crystal  symmetry  theory  400–700 nm absorption cross section per volume of a sphere in water in the small-particle limit [μm²/μm³]  700–1350 nm absorption cross section per volume of a sphere in water in the small-particle limit [μm²/μm³]
Nb₂NiB₂  No. 65  r²SCAN  11  5.2
MgFePt₆  No. 123  r²SCAN  11  3.1
CaPd3S4  Pm-3n  r²SCAN  15  3.6
Mg2Ge  Pnma  r²SCAN  6.7  1.4